Simulation summary

Sc7Rh2S2 (Imm2) / r²SCAN / real part of the dielectric function at 633 nm -0.99 / imaginary part of the dielectric constant at a wavelength of 633 nm 12
bcc K (110)/cubic Ba3SnO (110) / r2SCAN+rVV10 / work of separation W_sep 0.34 J/m² / minimum atom–atom distance between film and substrate 2.76 angstrom / Φ(K) − Φ(Ba3SnO) 0.64 eV
B19 WIr (Pmma), -1.5% biaxial strain in the (100) plane / r²SCAN / frequency of the lowest Γ-point optical mode (negative values denote imaginary frequencies) 89.24 cm-1
MnP2O7 (P-1), at 600 K / r2SCAN+U / wavenumber below which modes carry 50% of the heat in a polycrystal with 100 nm grains 109 cm-1 / wavenumber below which modes carry 90% of the heat in a polycrystal with 100 nm grains 360 cm-1
SrAg2Si2 (I4/mmm) / r²SCAN / density 5.91 g/cc / ΔE vs. competing phases 9 meV per atom / crystal binding energy relative to isolated atoms 3.68 eV atom⁻¹ / DOS at EF 0.28 per eV per atom; vs lab value: density = 5.94 g/cm³ (ThCr2Si2 type, X-ray density, X-ray diffraction)
Cd2Ge2AsP3 (C2), -2% uniaxial strain along [100] / PET-OMat-S (machine-learned potential) / frequency of the lowest Γ-point optical mode (negative values denote imaginary frequencies) 56.46 cm-1
Ba3Al2Sn2 (Immm), neutral Al vacancy, Al-rich / r²SCAN / energy of formation with atoms fixed at their unrelaxed positions 1.62 eV
KAgZnS2 (Cmme) / r2SCAN+rVV10 / Bader partial charge averaged over K sites 0.85 e / Bader partial charge averaged over Ag sites 0.26 e / Bader partial charge averaged over Zn sites 0.91 e / Bader partial charge averaged over S sites -1.01 e
In2Al6As7Sb (P3m1) / GGA-PBEsol / calculated band gap 0.00 eV
BaAg2InGa (Imm2) / r²SCAN / Ba-site Vzz -3.62 ×10²¹ V/m² / η of the EFG at Ba 0.29 / absolute value of the nuclear quadrupole coupling constant of barium 20.7 MHz / maximum barium nuclear quadrupole resonance (NQR) frequency 10.5 MHz / In-site Vzz 5.49 ×10²¹ V/m² / η of the EFG at In 0.47
CoV3(PO4)4 (P1) / r2SCAN+U / atomic volume 11.4 A^3/atom
ZnZr(SO4)3 (R3c), p-type transport / r2SCAN with spin–orbit coupling (remark: The holes are so heavy that they may hop rather than move in bands, which the calculation assumes) / peak relaxation-time-normalized power factor at room temperature 7.9 ×10¹⁰ W/(m K² s) / peak relaxation-time-normalized power factor at 600 K 7.8 ×10¹⁰ W/(m K² s) / peak relaxation-time-normalized power factor at 900 K 7.3 ×10¹⁰ W/(m K² s)